Simulation summary

* orthorhombic GaRh<sub>2</sub>As(101) surface (Pmn2<sub>1</sub>): RPBE C adsorption energy (RPBE) 3.08 eV